Simulation summary

Formula  Symmetry  Case  Method  Result
F2NbO8TaZr2  P2, #3  +2.25% biaxial (001) strain at constant perpendicular cell length  r2SCAN  strain energy 15.53 meV atom⁻¹; average in-plane stress (tensile positive) 7.822 GPa
enargite-type Cu3PSe4  -  +3% strain applied along the [100] axis  PBEsol  strain energy 4.069 meV atom⁻¹; tension-positive uniaxial stress 2.171 GPa
HfZrSe10  Amm2  -3.6% biaxial strain in the (001) plane  r²SCAN+rVV10  strain energy 29.42 meV atom⁻¹; average in-plane stress (tensile positive) -5.324 GPa
antifluorite Mg2Si  -  +2% biaxial (111) strain at constant perpendicular cell length  r2SCAN  strain energy 7.602 meV atom⁻¹; average in-plane stress (tensile positive) 2.755 GPa
CdSe3TeZn3  P3m1, #156  ε = +1.5% along [11-20], all other strain components zero  r2SCAN  strain energy 1.479 meV atom⁻¹; tension-positive uniaxial stress 1.218 GPa
Fe4MoTa  P-3m1, #164  +2.4% biaxial (0001) strain at constant perpendicular cell length  MACE-MPA-0 (machine-learned potential)  strain energy 16.96 meV atom⁻¹; average in-plane stress (tensile positive) 8.367 GPa
CN3Nb3Ti  R3m, #160  biaxially strained by -1.5% in the (10-10) plane  PET-MAD-S 1.6 (machine-learned potential)  strain energy 5.715 meV atom⁻¹; average in-plane stress (tensile positive) -5.887 GPa
LaO9Sc5  Cm, #8  -2.4% strain applied along the [010] axis  PBEsol  strain energy 4.790 meV atom⁻¹; tension-positive uniaxial stress -5.529 GPa
zinc blende BP  -  strained +3% in shear between [001] and [110]  PET-OMat-S (machine-learned potential)  strain energy 5.722 meV atom⁻¹; shearing stress (τ) 5.141 GPa
AgHg2InS4  I-42m, #121  +2% strain applied along the [001] axis  PBEsol  strain energy 0.784 meV atom⁻¹; tension-positive uniaxial stress 0.518 GPa
cotunnite HfO2  Pnma, #62  biaxially strained by -1.2% in the (001) plane  MS-B86bl  strain energy 3.917 meV atom⁻¹; average in-plane stress (tensile positive) -5.538 GPa
layered CoLiO2  R-3m, #166  +3.6% strain applied along the [1-100] axis  r2SCAN  strain energy 11.07 meV atom⁻¹; tension-positive uniaxial stress 12.32 GPa
AlAuS2  C2/c, #15  biaxially strained by -0.75% in the (001) plane  PBEsol+D3  strain energy 0.917 meV atom⁻¹; average in-plane stress (tensile positive) -1.003 GPa
Si-III  -  biaxially strained by +1% in the (110) plane  PET-OMat-S (machine-learned potential)  strain energy 2.035 meV atom⁻¹; average in-plane stress (tensile positive) 1.790 GPa
AgIn2NiPd2  P3m1, #156  biaxially strained by -2% in the (11-20) plane  PET-MAD-S 1.6 (machine-learned potential)  strain energy 8.800 meV atom⁻¹; average in-plane stress (tensile positive) -4.554 GPa
Co5Ti  Cm, #8  biaxially strained by +1.5% in the (010) plane  EAM (force field)  strain energy 2.799 meV atom⁻¹; average in-plane stress (tensile positive) 2.618 GPa
HgSSeZn  P3m1, #156  biaxially strained by +1% in the (0001) plane  AM05  strain energy 1.308 meV atom⁻¹; average in-plane stress (tensile positive) 0.901 GPa
rutile O2Sn  -  ε = +2.4% along [100], all other strain components zero  PET-OMat-S+D3(BJ) (machine-learned potential)  strain energy 4.510 meV atom⁻¹; tension-positive uniaxial stress 4.980 GPa
LiTe2V  P6_3/mmc, #194  +2% biaxial (0001) strain at constant perpendicular cell length  BEEF-vdW  strain energy 6.509 meV atom⁻¹; average in-plane stress (tensile positive) 2.341 GPa
anatase (O2Ti)  -  +0.5% strain applied along the [110] axis  GFN1-xTB (tight binding)  strain energy 0.148 meV atom⁻¹; tension-positive uniaxial stress 0.935 GPa
2H-BaNiO3  P63/mmc  -1.5% biaxial strain in the (10-10) plane  r²SCAN+rVV10  strain energy 4.568 meV atom⁻¹; average in-plane stress (tensile positive) -3.852 GPa
rhombohedral BaTiO3  R3m  +0.5% uniaxial strain along [11-20]  LDA  strain energy 0.212 meV atom⁻¹; tension-positive uniaxial stress 1.053 GPa
PdSeSnTe3  P3m1, #156  biaxially strained by +0.75% in the (0001) plane  MACE-MPA-0 (machine-learned potential)  strain energy 0.632 meV atom⁻¹; average in-plane stress (tensile positive) 0.502 GPa
BiO4Sc  Cmmm, #65  +1% biaxial (010) strain at constant perpendicular cell length  PBEsol  strain energy 3.297 meV atom⁻¹; average in-plane stress (tensile positive) 4.340 GPa